Computed values

## PdPtYLa (Amm2, orthorhombic)
PBEsol results
intrinsic resistivity at 300 K: 19.6 μΩ cm

## C14H12Br2O2 (C2/c, monoclinic)
r2SCAN+rVV10 shifted to the HSE06 gap results
principal refractive index at 589 nm (axis nearly normal to the ab plane): 1.66
refractive index at 589 nm for light polarized along b: 1.85
RI at 589 nm (vibration direction 3° from a): 1.97

## P6422 TaSi2 (10-11)/Pnma Ca2Si (001)
r2SCAN+rVV10 results
minimum distance across the interface d_min: 2.33 Å
interfacial dipole shift: 2.25 eV

## NbNaS6 (Cc, monoclinic)
HSE06 results
calculated Eg: 2.50 eV